Sr4Al6WO16 in I-43m by r2SCAN meta-GGA => G 45 GPa, Young's modulus of elasticity 116 GPa
Ti2PtCu2AuZn2 in P-4m2 by r2SCAN meta-GGA => EFG Vzz (Ti) -1.14 ×10²¹ V/m², η of the EFG at Ti 0.58, magnitude of e²qQ/h at the Ti site 6.81 MHz, max. NQR freq. (Ti) 1.41 MHz, EFG Vzz (Zn) -0.91 ×10²¹ V/m², η of the EFG at Zn 0.39
SrAgP in P63/mmc by DFT (PBEsol) => calculated band gap 0.21 eV
CaPdF4 in I4/mcm by r2SCAN with spin–orbit coupling (remark: The undoped crystal's own electrons and holes change the coefficient by 10 μV/K or more up to 10¹⁹ per cm³ at 900 K, and the second set's often at heavier doping and lower temperature too. Those values, of which some even have their sign reversed, hang on the gap, and on giving electrons and holes the same relaxation time. r2SCAN usually makes a gap too narrow. HSE06 gives these bands a gap of 3.42 eV; The holes are so heavy that they may hop rather than move in bands, which the calculation assumes) => 900 K intrinsic carrier concentration 3.1e+17 cm^-3